Computed values

| formula | symmetry | functional | net moment [μB per formula unit] | magnetisation [T] |
|---|---|---|---|---|
| RaCmCl5 | #15 | r²SCAN+rVV10 | 7 | 0.43 |